Computed values

| crystal | symmetry | case | theory | remark | result |
|---|---|---|---|---|---|
| Na2ScBO4 | I-4 | - | optPBE-vdW | - | hole mass (harmonic mean over directions) 4.981 m_e |
| YNbO4 | Cmmm | - | r2SCAN meta-GGA | - | hole mass (harmonic mean over directions) 2.272 m_e |
| NaBaAgGeS4 | I-4 | on the lattice of NaBaAgSnS4 | SCAN+rVV10 | - | hole mass (harmonic mean over directions) 1.231 m_e |
| trigonal Yb6O6SeS2 | P-31m, no. 162 | - | GGA-PBEsol | - | hole mass (harmonic mean over directions) 0.740 m_e; shear modulus (Hill average) 76.08 GPa; Young's modulus (Hill average) 192.6 GPa; highest zone-centre vibration of the computed cell 531.1 cm⁻¹; median energy of the optical transitions 7.295 eV; energy of mixing from Yb2O2Se and Yb2O2S in the P-3m1 structure 5.063 meV/atom |
| trigonal ordered Ba0.5Sr0.5CaOSe | P3m1, no. 156 | - | r2SCAN meta-GGA | - | hole mass (harmonic mean over directions) 1.400 m_e |
| CaFeCl5 | C2/c | - | GGA-PBEsol | not the ground state; doubtful: the gap is so narrow that the bands may be inverted | hole mass (harmonic mean over directions) 1.103 m_e |
| hexagonal ordered AuGa0.5Al0.5O2 | P-6m2, no. 187 | - | r2SCAN meta-GGA | - | hole mass (harmonic mean over directions) 0.582 m_e |
| monoclinic ordered CaSn0.5Ge0.5Se2 | P2/m, no. 10 | - | GGA-PBEsol | - | hole mass (harmonic mean over directions) 0.315 m_e; shear modulus (Hill average) 32.70 GPa; Young's modulus (Hill average) 81.94 GPa; Poisson's ratio (Hill average) 0.253; longitudinal speed of sound in a polycrystal 4.509 km/s |